uranium arsenide U2As (No. 62) by DFT (r2SCAN) → magnetic moment per formula unit 0.00 μB
CaLaSi2Te6 (No. 146) by r2SCAN+rVV10 (remark: the magnetic order is undecided) → magnetic moment per formula unit 0.85 μB
Mn3Al2Si3O12 (Ia-3d) by MS2 (remark: in its own antiferromagnetic order) → magnetic moment per formula unit 0.00 μB
Pb2La4Cl3 (P-3m1) by rev-vdW-DF2 → magnetic moment per formula unit 0.00 μB